Calculated properties

Compound	Symmetry	System	Functional	Result
trigonal GaIn5P5As	#156	-1% isotropic strain within the (11-20) plane	GFN1-xTB (tight binding)	lowest optical phonon at the zone centre (negative if imaginary) 22.45 cm⁻¹
GaSiO3	P-31m	+2.25% shear strain between [0001] and [11-20]	r2SCAN meta-GGA	lowest optical phonon at the zone centre (negative if imaginary) 189.2 cm⁻¹; mean electronic relative permittivity 3.305; long-wavelength refractive index (mean over directions) 1.818
Sn3Si7	I-4m2	-1% biaxial strain in the (001) plane	r2SCAN meta-GGA	lowest optical phonon at the zone centre (negative if imaginary) 36.13 cm⁻¹
tetragonal Cd4BeS5	#82	pressure: 1 GPa	DFT (PBEsol)	lowest optical phonon at the zone centre (negative if imaginary) 61.51 cm⁻¹; mean electronic relative permittivity 6.208; long-wavelength refractive index (mean over directions) 2.491; birefringence (extraordinary less ordinary index) 0.009